First-principles data

1. GaMo4Se8 (space group Imm2): r2SCAN magnetisation 0.043 T
2. Mn3PtPd2 (space group P4/mmm, tetragonal): r2SCAN (remark: not the ground state) density of states within about 0.2 eV of the Fermi level 0.261 states/eV per atom, spin polarisation near the Fermi level -16.63 %, largest spin moment on one atom 4.009 μB
3. TaV5Nb (space group P-1, triclinic): r2SCAN volume 15 Å³/atom
4. cadmium sulfide (space group P63mc, hexagonal), T = 300 K: r²SCAN+rVV10 lattice thermal conductivity 9.2 W/(m K), isotopically pure lattice thermal conductivity 9.6 W/(m K), lattice thermal conductivity in 100 nm grains 4.7 W/(m K), lattice thermal diffusivity 6.0 mm²/s, isochoric heat capacity 1.53 MJ/(m³ K), heat capacity weighted anharmonic linewidth percent of frequency 0.91; vs experiment: CdS (hexagonal, P63mc): thermal conductivity = 15.9 W/(m K) (single crystal, 298 K)
5. ScCu2Ga4 (space group R-3m, rhombohedral): SevenNet-0 (machine-learned potential) (remark: doubtful: it relaxed to a cell whose proportions differ from the given one's by over 8%) lowest optical phonon at the zone centre (negative if imaginary) 61.35 cm⁻¹
6. Ag (space group Fm-3m), -0.75% biaxial strain in the (110) plane: PET-OMAD-S (machine-learned potential) energy relative to the unstrained cell 1.064 meV/atom, mean in-plane stress, positive in tension -1.397 GPa
7. KMnCl3·2H2O (space group P-1, triclinic): r²SCAN+U shifted to the HSE06 gap onset of direct absorption at 1 per μm 6.29 eV, theoretical onset above band gap 1.20 eV, onset of direct absorption at 10 per μm 6.87 eV, direct absorption at 589 nm 0.00 per μm, efficiency of an ideal solar cell 0.5 μm thick by direct absorption 0.0 %
8. TlCuHfS3 (space group P21/m, monoclinic), temperature: 900, bands: hse06, carriers: electrons, doping: 19: perturbation theory (r²SCAN) electronic permittivity, as AMSET was given it 7.8
9. Zr3MnCuAs4 (space group P63mc, hexagonal): r2SCAN energy of formation -0.9 eV/atom
10. Ba4TeI4 (space group C2/m, monoclinic): r²SCAN+rVV10 volume 45 Å³/atom
11. ZrSn(PO4)2 (space group C2/m, monoclinic): r2SCAN energy above hull 59 meV/atom, cohesive energy 5.77 eV/atom, density 3.95 g/cm³, formation energy with spin-orbit coupling -2.567 eV/atom
12. Na2SiSe3 (space group Cmc21, orthorhombic), (001) in-plane biaxial strain of -1%: HSE06 lattice constant a 13.45 Å, lattice constant b 8.013 Å, lattice constant c 6.134 Å, density 3.125 g/cm³, mean distance to the nearest neighbour 2.457 Å, shortest distance from Na to its first shell of neighbours 2.888 Å
13. BiNi2InO6 (space group R3, rhombohedral), T = 600 K: r²SCAN+U frequency below which heat is carried in 100 nm grains (50%) 73 cm-1, frequency below which heat is carried in 100 nm grains (90%) 154 cm-1
14. ScTaO4 (space group Pnc2), interstitial O: r²SCAN with HSE06 band edges (remark: further charges may be stable) zero phonon line (hole capture at charge -1) 2.99 eV, relaxation energy (hole capture at charge -1) 2.12 eV, emission peak if radiative (hole capture at charge -1) 0.87 eV, emission width at 300 K (hole capture at charge -1) 0.84 eV
15. BaSc2S4 (space group Pnma, orthorhombic): r2SCAN electrons per atom (filled shells, Ba 5p) 6.0, band centre from the valence band top (filled shells, Ba 5p) -12.03 eV, electrons per atom (filled shells, Sc 3d) 1.6, electrons per atom (filled shells, S 3p) 5.0, band centre from the valence band top (filled shells, S 3p) -1.99 eV
16. HgZn3SeTe2S (space group Pm, monoclinic): Stillinger-Weber (force field) shear modulus (Hill average) 27.34 GPa, Young's modulus (Hill average) 72.76 GPa, highest zone-centre vibration of the computed cell 417.0 cm⁻¹, energy of mixing from HgZn3SeTe3 and HgZn3SeS3 in the Pmm2 structure 14.37 meV/atom, Poisson's ratio (Hill average) 0.331, longitudinal speed of sound in a polycrystal 4.200 km/s